Calculated properties

According to vdW-DF3-opt2, BiIn2Ni4Ti4Sb [I-4, no. 82] has a cell volume V (Z = 2) of 418.0 Å³.
At the non-SCC DFTB (tight binding) level, stishovite (SiO2) [P42/mnm] shows a cell volume V (Z = 2) of 44.88 Å³.
According to r2SCAN+U, CoNa2Si4O10 [P-1, no. 2] has a cell volume V (34 atoms) of 434.2 Å³ and a volume per atom of 12.77 Å³.
At the r2SCAN meta-GGA level, Cu5Co3Ca [P3m1, no. 156] shows a cell volume V (Z = 7) of 837.9 Å³.
At the DFT (PBEsol) level, Pt3U [P63/mmc, no. 194] shows a cell volume V (8 atoms) of 138.1 Å³.
At the DFT (PBEsol) level, Ca2H3Br [P-3m1] shows a cell volume V (Z = 1) of 86.59 Å³.
At the DFT (PBE) level, Al3Cu [P4/mmm, no. 123] shows a cell volume V of 60.33 Å³ and a number of formula units Z of 1.
According to r2SCAN meta-GGA, Al2GaBP4 [R3m, no. 160] has a cell volume V (hexagonal axes, Z = 3) of 439.2 Å³.
At the DFT (PBEsol) level, GeC7 [Cm, no. 8] shows a cell volume V (16 atoms) of 114.3 Å³.
At the PET-OMat-S (machine-learned potential) level, Ga2ZnCo6V3 [Immm, no. 71] shows a cell volume V (24 atoms) of 285.0 Å³.
According to optPBE-vdW, CrVTa2 [P4/mmm, no. 123] has a cell volume V (4 atoms) of 61.72 Å³ and a volume per atom of 15.43 Å³.
At the r2SCAN meta-GGA level, Be4Pt8Zr [I4/mmm, no. 139] shows a cell volume V (Z = 2) of 357.2 Å³.
At the HSE06 hybrid DFT level, CuNd2CsSe3S [Cmcm, no. 63] shows a cell volume V (32 atoms) of 913.0 Å³.
According to r2SCAN meta-GGA, Au3Cu2 [Immm, no. 71] has a cell volume V of 151.8 Å³ and a number of formula units Z of 2.
At the DFT (PBEsol) level, Sn3CuSr [I4mm, no. 107] shows a cell volume V (Z = 2) of 252.1 Å³ and a volume per atom of 25.21 Å³.
According to r2SCAN meta-GGA, Ir3Hf [Pm-3m, no. 221] has a cell volume V (Z = 1) of 61.25 Å³ and a volume per atom of 15.31 Å³.
At the r2SCAN+rVV10 level, BeZrSi [P-6m2, no. 187] shows a cell volume V of 43.44 Å³, a number of formula units Z of 1 and a volume per atom of 14.48 Å³.
According to r2SCANh, Nb3BiNa11KO16 [Cm, no. 8] has a cell volume V of 808.3 Å³ and a number of formula units Z of 2.
According to r2SCAN meta-GGA, ZnEu2Na2O5 [P3m1, no. 156] has a cell volume V (10 atoms) of 140.0 Å³ and a volume per atom of 14.00 Å³.
According to MACE-MPA-0+D3(BJ) (machine-learned potential), YScO3 [R32, no. 155] has a cell volume V (hexagonal axes, 30 atoms) of 395.3 Å³.
At the r2SCAN meta-GGA level, TaNa2H6 [P-62m, no. 189] shows a cell volume V of 83.70 Å³ and a number of formula units Z of 1.
According to r2SCAN meta-GGA, Au5Ag5Rb2 [Pmmm, no. 47] has a cell volume V (12 atoms) of 268.6 Å³ and a volume per atom of 22.38 Å³.
According to DFT-LDA, calcium tungstate (CaWO4) [P2/c, no. 13] has a cell volume V of 144.0 Å³ and a number of formula units Z of 2.
At the r2SCAN+rVV10 level, CoSr2N2 [I4/mmm, no. 139] shows a cell volume V of 183.4 Å³, a number of formula units Z of 2 and a volume per atom of 18.34 Å³.
At the vdW-DF3-opt1 level, ScGaCs2O4 [P2/m, no. 10] shows a cell volume V (Z = 1) of 121.5 Å³ and a volume per atom of 15.18 Å³.
According to r2SCAN meta-GGA, TiSi5O12 [P1] has a cell volume V (Z = 1) of 307.4 Å³.
At the DFT-LDA level, Ni2Pt [I4/mmm, no. 139] shows a cell volume V (6 atoms) of 70.71 Å³.
According to r2SCAN+rVV10, BiBa5I5 [C2/m, no. 12] has a cell volume V (22 atoms) of 1010 Å³.
At the MACE-MPA-0 (machine-learned potential) level, Cd4As2Se [P-6m2] shows a cell volume V of 217.5 Å³, a number of atoms in the cell of 7 and a volume per atom of 31.08 Å³.
At the r2SCAN meta-GGA level, Dy10GeSi9O34 [Cm, no. 8] shows a cell volume V of 1431 Å³, a number of atoms in the cell of 108 and a volume per atom of 13.25 Å³.
According to r2SCAN meta-GGA, Ga4CdO4 [P21/c, no. 14] has a cell volume V of 290.2 Å³ and a number of formula units Z of 2.
At the DFT (PBEsol) level, Mg3BeS2Te2 [R3m, no. 160] shows a cell volume V (hexagonal axes, Z = 3) of 598.5 Å³.